LaAgNb2O7 (space group I-4m2) | HSE06 | calculated minimum direct energy gap 2.63 eV
TiO2 (space group C2/m) | r2SCAN | calculated density 3.42 g/cm3 | ΔE vs. competing phases 52 meV/atom | cohesive energy 6.73 eV per atom [measured: TiO2 (phase not stated): cohesive energy = 435 kcal/mol; TiO2 (rutile, P42/mnm): density = 4.17 g/cm³]
rhombohedral WSiC2 (space group R3m) | r2SCAN | resistivity–mean free path product in the basal plane 13.35 10⁻¹⁶ Ω m² | ρ_0 × λ (∥ c) 27.68 10⁻¹⁶ Ω m²
tetragonal TiTaZn (space group I4mm) | r2SCAN | heat of formation -0.02 eV per atom
L10 NiCu | MS2 (remark: doubtful) | near-Fermi-level density of states (DOS, window half-width ≈ 0.2 eV) 0.971 states/eV per atom
kesterite CZTS | PBE+rVV10L (remark: doubtful: the gap is so narrow that the bands may be crossed or inverted) | calculated minimum vertical band gap 0.045 eV
tetragonal Cs2Co2Se2Cl (space group I4/mmm) | r2SCAN+rVV10 | calculated density 5.33 g/cm3 | ΔE vs. competing phases 50 meV/atom | cohesive energy 3.71 eV per atom | N(E_F) 0.36 per eV per atom
orthorhombic potassium tetrabromoaluminate (space group Pnna) | HSE06 | calculated minimum direct energy gap 5.38 eV
tetragonal BiNp2O2 (space group I4/mmm) | PBE | heat of formation -2.00 eV per atom
Li5Nb5W3O24 (space group R3) | r2SCAN (remark: without LO-TO splitting) | maximum zone-center phonon frequency (no LO-TO splitting) 964 cm^-1
monoclinic ordered Hf0.6Zr0.4S2 (space group C2/m), nanosheet, 1 layer | MACE-MPA-0+D3(BJ) (machine-learned potential) | cleaving energy 0.41 J/m²
tetragonal ordered Ge0.5Si0.5C (space group P-4m2), +0.5% uniaxial strain along [001] | revPBE+D3(BJ) | effective mass of electrons 0.30 m_0
tetragonal Na2Be4CP2 (space group I4/mmm) | a fit to the RPA's screening (on r2SCAN's bands) | inverse screening length 1.27 Å⁻¹
orthorhombic Cu4AsTe3 (space group Pmm2) | r2SCAN | calculated density 6.64 g/cm3 | cohesive energy 3.14 eV per atom | N(E_F) 0.42 per eV per atom
tetragonal Nb2W2CN (space group P4mm) | PBEsol | heat of formation -0.61 eV per atom
MoS2: monolayer MoS2 with 3 O added, structure 32a305 | PBEsol | energy relative to the initial configuration 0.61 eV